DFT results

We ran r2SCAN+rVV10 on Cd₄ZnTe₅ in R3m and found that its entropy of lattice vibrations at 50 K is 100 J/(mol K), its entropy of lattice vibrations at 100 K is 216 J/(mol K), its entropy of lattice vibrations at 200 K is 369 J/(mol K), its entropy of lattice vibrations at 298 K is 465 J/(mol K), its entropy of lattice vibrations at 600 K is 637 J/(mol K) and its entropy of lattice vibrations at 1000 K is 764 J/(mol K).
We ran DFT (r2SCAN) on Sc₅TeSe₅ in C2/m and found that its energy above hull (E_hull) is 70 meV atom⁻¹, its E_coh is 4.97 eV atom⁻¹, its density of states at the Fermi level is 0.46 per eV per atom, its γ_bare is 12.0 mJ/(mol K²), its volumetric mass density is 4.92 g cm⁻³ and its formation energy per atom including spin-orbit coupling is -1.783 eV atom⁻¹.
When Mg₂GaPN₄ in Pmn2₁ is calculated with DFT (r2SCAN), the entropy of lattice vibrations at 50 K is 2.4 J/(mol K), the entropy of lattice vibrations at 100 K is 16.0 J/(mol K), the entropy of lattice vibrations at 200 K is 58.4 J/(mol K), the entropy of lattice vibrations at 298 K is 101.6 J/(mol K), the entropy of lattice vibrations at 600 K is 209.6 J/(mol K) and the entropy of lattice vibrations at 1000 K is 303.2 J/(mol K).
When MnFeCoNi in I-4m2 is calculated with PBEsol+DMFT, the linear specific heat coefficient γ is 70.40 mJ/(mol K²).
We ran DFT (r2SCAN) on AgAl₃As₂Se₂ in P-4m2 and found that its entropy of lattice vibrations at 50 K is 36.8 J/(mol K), its entropy of lattice vibrations at 100 K is 94.4 J/(mol K), its entropy of lattice vibrations at 200 K is 189.6 J/(mol K), its entropy of lattice vibrations at 298 K is 258.4 J/(mol K), its entropy of lattice vibrations at 600 K is 389.6 J/(mol K) and its entropy of lattice vibrations at 1000 K is 490.4 J/(mol K).
We ran DFT (r2SCAN) on Ni₅Pt₆Zn in Immm and found that its energy above hull (E_hull) is 8 meV atom⁻¹, its E_coh is 5.11 eV atom⁻¹, its density of states at the Fermi level is 0.80 per eV per atom, its γ_bare is 22.7 mJ/(mol K²), its volumetric mass density is 15.91 g cm⁻³ and its formation energy per atom including spin-orbit coupling is -0.195 eV atom⁻¹.
When Sr₂Ni₂As₂N in C2/m is calculated with DFT (r2SCAN), the energy above hull (E_hull) is 27 meV atom⁻¹, the E_coh is 4.11 eV atom⁻¹, the density of states at the Fermi level is 0.56 per eV per atom, the γ_bare is 9.24 mJ/(mol K²) and the volumetric mass density is 5.74 g cm⁻³.
We ran DFT (r2SCAN) on Mg₅WIr₆ in Immm and found that its energy above hull (E_hull) is 0.0 meV atom⁻¹, its E_coh is 5.36 eV atom⁻¹, its density of states at the Fermi level is 0.31 per eV per atom, its γ_bare is 8.9 mJ/(mol K²), its volumetric mass density is 13.66 g cm⁻³ and its formation energy per atom including spin-orbit coupling is -0.401 eV atom⁻¹.
When hexagonal molybdenum phosphide (MoP) is calculated with DFT (r2SCAN), the lowest Γ-point phonon frequency excluding acoustic modes (imaginary reported as negative) is 397.3 1/cm, the linear CTE α_avg (300 K) is 5.402 ppm/°C, the CTE perpendicular to c at 300 K is 5.709 ppm/°C, the c-axis coefficient of thermal expansion (CTE) at 300 K is 4.788 ppm/°C, the Grüneisen parameter at 300 K is 1.493 and the Cp at 300 K is 42.92 J/(mol K).
When Y₇In in Fm-3m is calculated with DFT (r2SCAN), the energy above hull (E_hull) is 112 meV atom⁻¹, the E_coh is 3.98 eV atom⁻¹, the density of states at the Fermi level is 0.62 per eV per atom, the γ_bare is 11.60 mJ/(mol K²) and the volumetric mass density is 4.86 g cm⁻³.
We ran DFT (r2SCAN) on double perovskite Sr₂LuRuO₆ and found that its Cv(50 K) is 41 J/(mol K), its Cv(100 K) is 100 J/(mol K), its Cv(200 K) is 169 J/(mol K), its Cv(298 K) is 203 J/(mol K), its Cv(600 K) is 235 J/(mol K) and its Cv(1000 K) is 244 J/(mol K).
When La₁₀Ga₃Sb₃ in P-62m is calculated with DFT (r2SCAN), the energy above hull (E_hull) is 59 meV atom⁻¹, the E_coh is 4.28 eV atom⁻¹, the density of states at the Fermi level is 0.85 per eV per atom, the γ_bare is 32.2 mJ/(mol K²), the volumetric mass density is 6.21 g cm⁻³ and the formation energy per atom including spin-orbit coupling is -0.820 eV atom⁻¹.
We ran PBEsol+DMFT on NbWO5 in C2/c and found that its linear specific heat coefficient γ is 10.087 mJ/(mol K²).
We ran DFT (r2SCAN) on calcium thioaluminate (CaAl₂S₄) in Fddd and found that its Cv(50 K) is 30.8 J/(mol K), its Cv(100 K) is 78.4 J/(mol K), its Cv(200 K) is 129.5 J/(mol K), its Cv(298 K) is 149.8 J/(mol K), its Cv(600 K) is 168.0 J/(mol K) and its Cv(1000 K) is 172.2 J/(mol K).
When ScCoC₂ in Amm2 is calculated with PBEsol+DMFT, the linear specific heat coefficient γ is 4.784 mJ/(mol K²).
We ran DFT (r2SCAN) on BaSrCa2Rh in P4/mmm and found that its energy above hull (E_hull) is 78 meV atom⁻¹, its E_coh is 2.85 eV atom⁻¹, its density of states at the Fermi level is 0.66 per eV per atom, its γ_bare is 7.80 mJ/(mol K²) and its volumetric mass density is 3.40 g cm⁻³.
We ran PBEsol+DMFT on Ti3TaMoAl in I4/mmm and found that its linear specific heat coefficient γ is 22.260 mJ/(mol K²).
When Cu₂InSe₂S in Cc is calculated with DFT (r2SCAN), the energy above hull (E_hull) is 4 meV atom⁻¹, the E_coh is 3.51 eV atom⁻¹, the density of states at the Fermi level is 0.48 per eV per atom, the γ_bare is 6.84 mJ/(mol K²) and the volumetric mass density is 5.47 g cm⁻³.
We ran harmonic phonons (r2SCAN+U, with PBEsol+U's Born charges) on AlVO₃ in R3c and found that its first phononic bandgap edge ratio f_upper/f_lower from r2SCAN+U (1 when there is no gap) is 1, its zero-point energy (r2SCAN+U) is 80.5 meV atom⁻¹, its S_vib (298 K, r2SCAN+U) is 65.5 J/(mol K) and its harmonic lattice specific heat at T = 298 K at the r²SCAN+U level is 87.0 J/(mol K).
When Li3Y2PaS6 in C2/m is calculated with DFT (r2SCAN), the energy above hull (E_hull) is 48 meV atom⁻¹, the E_coh is 5.04 eV atom⁻¹, the density of states at the Fermi level is 0.42 per eV per atom, the γ_bare is 11.9 mJ/(mol K²), the volumetric mass density is 4.21 g cm⁻³ and the formation energy per atom including spin-orbit coupling is -1.952 eV atom⁻¹.
When Zr2Ni17 in R-3m is calculated with DFT (r2SCAN), the energy above hull (E_hull) is 44 meV atom⁻¹, the E_coh is 4.91 eV atom⁻¹, the density of states at the Fermi level is 1.01 per eV per atom, the γ_bare is 45.4 mJ/(mol K²) and the volumetric mass density is 8.79 g cm⁻³.
When LaZrNi₄Ga₂ in P-6m2 is calculated with DFT (r2SCAN), the energy above hull (E_hull) is 47 meV atom⁻¹, the E_coh is 4.75 eV atom⁻¹, the density of states at the Fermi level is 0.75 per eV per atom, the γ_bare is 14.08 mJ/(mol K²) and the volumetric mass density is 7.78 g cm⁻³.
When Bi₂O₂(SeO₄) in Ccce is calculated with DFT (r2SCAN), the entropy of lattice vibrations at 50 K is 27.9 J/(mol K), the entropy of lattice vibrations at 100 K is 75.6 J/(mol K), the entropy of lattice vibrations at 200 K is 159.3 J/(mol K), the entropy of lattice vibrations at 298 K is 225.0 J/(mol K), the entropy of lattice vibrations at 600 K is 361.8 J/(mol K) and the entropy of lattice vibrations at 1000 K is 470.7 J/(mol K).
We ran DFT (r2SCAN) on Ti₆CoGa₂ in P-62m and found that its energy above hull (E_hull) is 22 meV atom⁻¹, its E_coh is 4.65 eV atom⁻¹, its density of states at the Fermi level is 1.06 per eV per atom, its γ_bare is 22.59 mJ/(mol K²) and its volumetric mass density is 5.65 g cm⁻³.